Simulation summary

rhombohedral GdGaO₃ (R-3c, no. 167) by PBEsol => lowest zone-centre optic mode frequency (negative when imaginary) -65.36 cm-1
FePdCu2 (P4mm), +2% uniaxial strain along [100] by HSE06 (remark: doubtful: the run may have ended in a false, metastable or unconverged electronic or spin state) => lowest zone-centre optic mode frequency (negative when imaginary) 106.1 cm-1
tetragonal YVO₄ (I4₁/amd, no. 141) by PBEsol => lowest zone-centre optic mode frequency (negative when imaginary) 88.92 cm-1
hexagonal YPd₂Al₃ (P6/mmm, no. 191) by HSE06 => lowest zone-centre optic mode frequency (negative when imaginary) 126.2 cm-1